DFT results

Hf4AuPN2 (space group P-6m2)
functional: r2SCAN
small-sphere absorption in water over the 400–700 nm range: 19 μm²/μm³
small-sphere absorption in water over the 700–1350 nm range: 4.3 μm²/μm³

strontium palladium tin arsenide (SrPd₄SnAs₂) (space group P4/mmm)
functional: r2SCAN
small-sphere absorption in water over the 400–700 nm range: 25 μm²/μm³
small-sphere absorption in water over the 700–1350 nm range: 6.9 μm²/μm³

Ag-Ga-Sn compound Ag₉Ga₂Sn (space group P4/mmm)
functional: r2SCAN
small-sphere absorption in water over the 400–700 nm range: 24 μm²/μm³
small-sphere absorption in water over the 700–1350 nm range: 1.3 μm²/μm³

Co-Ir compound Co₃Ir (space group Pmmm)
functional: r2SCAN
small-sphere absorption in water over the 400–700 nm range: 12 μm²/μm³
small-sphere absorption in water over the 700–1350 nm range: 3.7 μm²/μm³

Sc2HfNiIr2Al3 (space group Amm2)
functional: r2SCAN
small-sphere absorption in water over the 400–700 nm range: 14 μm²/μm³
small-sphere absorption in water over the 700–1350 nm range: 5.7 μm²/μm³

Er-Ag-Ga compound Er₃Ag₃Ga₈ (space group Immm)
functional: r2SCAN
small-sphere absorption in water over the 400–700 nm range: 10 μm²/μm³
small-sphere absorption in water over the 700–1350 nm range: 3.6 μm²/μm³

Ca-Ag-In compound Ca₂Ag₂In (space group Immm)
functional: r2SCAN
small-sphere absorption in water over the 400–700 nm range: 37 μm²/μm³
small-sphere absorption in water over the 700–1350 nm range: 4.1 μm²/μm³

Ag2Au4Sn3 (space group C2/m)
functional: r2SCAN
small-sphere absorption in water over the 400–700 nm range: 17 μm²/μm³
small-sphere absorption in water over the 700–1350 nm range: 3.5 μm²/μm³

Sc-Mg-Mo compound ScMgMo (space group P4/nmm)
functional: r2SCAN
small-sphere absorption in water over the 400–700 nm range: 14 μm²/μm³
small-sphere absorption in water over the 700–1350 nm range: 4.4 μm²/μm³

Sc-Zn-In compound Sc₂Zn₃In₃ (space group P6̄m2)
functional: r2SCAN
small-sphere absorption in water over the 400–700 nm range: 15 μm²/μm³
small-sphere absorption in water over the 700–1350 nm range: 4.3 μm²/μm³

Nb-Mn-Ru compound Nb₄Mn₃Ru (space group Pmmm)
functional: r2SCAN
small-sphere absorption in water over the 400–700 nm range: 7.2 μm²/μm³
small-sphere absorption in water over the 700–1350 nm range: 2.9 μm²/μm³

Ba2Ag3Sn5 (space group P-4m2)
functional: r2SCAN
small-sphere absorption in water over the 400–700 nm range: 15 μm²/μm³
small-sphere absorption in water over the 700–1350 nm range: 4.7 μm²/μm³